DFT results

## As2 Ba3 O16 P4 in C2/c, no. 15, K on the Ba site, Wyckoff site 8f, x = 0.21, y = 0.07, z = 0.77, optimal growth conditions for forming this defect
r2SCAN with HSE06 band edges results
remark: further charges may be stable
defect formation energy with EF halfway between the VBM and CBM: -0.41 eV

## In1 O8 Sc3 Zn2 in R3̄m, no. 166
MACE-MPA-0 (machine-learned potential) results
c44: 55.12 GPa
Poisson's ratio (Voigt–Reuss–Hill average): 0.312
longitudinal wave velocity of the polycrystalline aggregate: 6.976 km/s
polycrystalline transverse sound velocity: 3.643 km/s
Debye characteristic temperature from elastic data: 523.0 K

## Cr1 Ir5 Ti6 in Cmmm, no. 65
r²SCAN results
ratio of absorption cross-section to particle volume for a small sphere suspended in water at wavelengths of 400 to 700 nm: 10 μm²/μm³
ratio of absorption cross-section to particle volume for a small sphere suspended in water at wavelengths of 700 to 1350 nm: 4.0 μm²/μm³

## CdSbP in C2, holes
r2SCAN with spin–orbit coupling results
remark: The undoped crystal's own electrons and holes change the coefficient by 10 μV/K or more up to 10¹⁸ per cm³ at 600 K and up to 10¹⁹ at 900 K, and the second set's often at heavier doping and lower temperature too. Those values hang on the gap, and on giving electrons and holes the same relaxation time. r2SCAN usually makes a gap too narrow. HSE06 gives these bands a gap of 0.69 eV
600 K Seebeck coefficient when doped to 1e+18 carriers per cubic centimeter: 482 μV/K
600 K Seebeck coefficient when doped to 1e+19 carriers per cubic centimeter: 374 μV/K
600 K Seebeck coefficient when doped to 1e+20 carriers per cubic centimeter: 196 μV/K
600 K Seebeck coefficient when doped to 1e+21 carriers per cubic centimeter: 70 μV/K

## Cs1 Ga1 Ge1 O4 in P6₃, no. 173
r²SCAN results
n(Cs 5p) per atom summed over filled states: 5.9
mean energy of the filled cesium 5p states measured from the valence band edge: -5.67 eV
n(Ga 4s) per atom summed over filled states: 0.4
mean energy of the filled gallium 4s states measured from the valence band edge: -5.95 eV
n(Ga 4p) per atom summed over filled states: 0.8
mean energy of the filled gallium 4p states measured from the valence band edge: -3.36 eV

## IrPTe in Pbca, holes
r2SCAN with spin–orbit coupling results
remark: The undoped crystal's own electrons and holes change the coefficient by 10 μV/K or more up to 10¹⁸ per cm³ at 900 K, and the second set's often at heavier doping and lower temperature too. Those values hang on the gap, and on giving electrons and holes the same relaxation time. r2SCAN usually makes a gap too narrow. HSE06 gives these bands a gap of 1.54 eV
(PF/τ)_max (300 K): 14 ×10¹⁰ W/(m K² s)
(PF/τ)_max (600 K): 32 ×10¹⁰ W/(m K² s)
(PF/τ)_max (900 K): 42 ×10¹⁰ W/(m K² s)

## Bi1 In1 La6 in P4/mmm, no. 123
r²SCAN results
unscreened intraband plasma energy: 3.45 eV
smallest principal Drude plasma energy ħω_p: 3.29 eV
ħω of the lowest plasmon: 9.79 eV
−ε1/ε2 at 633 nm: 0.63
solar absorptance at zero transmittance: 35 %
T_vis of a 10 nm film: 28 %

## phase II disodium sulfate
r²SCAN results
average volume of sodium atoms by Bader partitioning: 8.5 Å³
average volume of sulfur atoms by Bader partitioning: 3.4 Å³
average volume of oxygen atoms by Bader partitioning: 16.5 Å³

## In1 Ir2 Si1 in P2/m, no. 10
r²SCAN results
average Ir Bader charge: -1.15 e
average In Bader charge: 0.67 e
average Si Bader charge: 1.63 e

## NaTiHg in P21/c
r²SCAN results
remark: the magnetic order is undecided
magnetic moment per atom: 0.00 μ_B/atom

## Mg1 Ru4 Zr1 in F4̄3m, no. 216, under biaxial strain of +1% in the (001) plane
PET-OMAD-S (machine-learned potential) results
minimum optical phonon frequency ω_min at the Γ point (imaginary modes negative): 26.58 1/cm

## F6 In1 Zn1 in R3̄, no. 148, uniaxial strain ε = -1.2% along [0001]
r²SCAN results
density of states within about 0.2 eV of the Fermi energy: 0.944 states/eV per atom
strain energy Es: 0.126 meV/atom
longitudinal stress in uniaxial tension (+) or compression (−): -0.510 GPa